Computed values

When tetragonal BSi2P [I-42d] is calculated with LDA, the hole eff. mass (directional harmonic avg.) is 0.295 m_0.

We ran r²SCAN on tetragonal Ti4VRh3(101) [I4/mmm] (top layer Ti, then Rh and Ti) and found that its work function φ is 3.82 eV.